DFT results

With LAK, we obtain for hexagonal Fe1 Ge1 Mn1 (No. 194) (remark: other calculations of this phase find no net moment) a net moment of 5.51 μB per formula unit. With OFR2, we obtain for CaFeBi2O6 (R3) (remark: other calculations of this phase find no net moment) a magnetic moment of 2.0 μB/formula unit. With r2SCAN, we obtain for rhombohedral CuCrO2 (cuprous chromite) (No. 166) a total magnetic moment of 0.00 μB/formula unit. Calculations on monoclinic Ge7 Mn1 Se1 Te7 (No. 8) with HSE06 (remark: another spin order may be lower) yield a total spin moment of 5.00 μB/formula unit. With r2SCAN+rVV10, we obtain for tetragonal CrF2 (chromium(II) fluoride) (No. 136) a net moment per formula unit of 4.00 μB. With rev-vdW-DF2, we obtain for monoclinic Cl4 Fe1 Mn1 (No. 12) a magnetic moment of 9.0 μB per formula unit. Calculations on monoclinic O5 Rb1 Ti2 Tl1 (No. 8) with r2SCAN yield a net moment per formula unit of 0.00 μB. With r2SCAN, we obtain for orthorhombic Pt3 S4 Tl2 (No. 70) a net magnetic moment of 0.00 μB/formula unit. Calculations on GdY2Pd3 (P4/mmm) with r2SCAN yield a total magnetic moment of 0.00 μB/formula unit. With r2SCAN, we obtain for orthorhombic Fe1 Mn1 Se2 (No. 49) a total spin moment per formula unit of 0.00 μB. Calculations on tetragonal Gd2 Ge1 Mo1 O8 (No. 82) with r2SCAN yield a magnetic moment of 0.00 μB per formula unit. Calculations on spinel Y2MgS4 (No. 227) with r2SCAN+rVV10 yield a magnetic moment of 0.00 μB/formula unit. With r2SCAN, we obtain for tetragonal Ge2 Si1 (No. 111) a total magnetic moment of 0.00 μB per formula unit. With optB88-vdW, we obtain for MgCu2-type LaCo2 a total magnetic moment of 0.19 μB/formula unit. With PBE0, we obtain for CsReO4 (R3) a net moment per formula unit of 0.00 μB. Calculations on BaMnBiF (P4/nmm) with r2SCAN+rVV10 yield a net magnetic moment per formula unit of 0.00 μB. With WC, we obtain for trigonal Al2 Ru7 (No. 164) (remark: another spin order may be lower) a net moment per formula unit of 1.57 μB. With r2SCAN+rVV10, we obtain for trigonal Cu2 Ga1 Y3 (No. 164) a total spin moment per formula unit of 0.00 μB. Calculations on orthorhombic Hf1 Mg4 N4 (No. 58) with r2SCAN yield a total magnetic moment of 0.00 μB per formula unit. Calculations on orthorhombic Ir1 Ni12 Rh3 (No. 44) with PBEsol (remark: another spin order may be lower) yield a total magnetic moment per formula unit of 12.44 μB. With r2SCAN, we obtain for Mn2TiS4 (C2/m) (remark: other calculations of this phase find no net moment) a magnetic moment per formula unit of 9.79 μB. With r2SCAN, we obtain for triclinic Ca1 O4 Ru1 (No. 2) a magnetic moment of 0.00 μB per formula unit. Calculations on orthorhombic B1 Co1 Ni1 (No. 46) with r2SCAN (remark: other calculations of this phase find no net moment) yield a magnetic moment per formula unit of 1.49 μB. Calculations on tetragonal Co1 Ni3 Pt12 (No. 123) with r2SCAN yield a net moment of 7.17 μB per formula unit. Calculations on half-Heusler LiMgBi (F-43m) with r2SCAN yield a net moment per formula unit of 0.00 μB. Calculations on triclinic Li2 Ni1 O8 W2 (No. 2) with r2SCAN+U yield a total spin moment of 0.00 μB per formula unit. With r2SCAN+rVV10, we obtain for orthorhombic Al1 Tc1 Th1 (No. 74) a net moment of 0.00 μB per formula unit. With r2SCAN, we obtain for sulfoapatite Ba10(PO4)6S a total spin moment of 0.00 μB per formula unit. With r2SCAN, we obtain for monoclinic Pt5 Sc4 Si3 (No. 6) a magnetic moment of 0.00 μB per formula unit. Calculations on monoclinic Ga1 Ge2 Na1 O6 (No. 15) with r2SCAN yield a net magnetic moment of 0.00 μB/formula unit. Calculations on orthorhombic Mg3 O12 Pt5 (No. 65) with r2SCAN yield a magnetic moment of 0.00 μB per formula unit. With r2SCAN, we obtain for monoclinic Al1 N4 Na1 Si2 (No. 7) a magnetic moment of 0.00 μB per formula unit.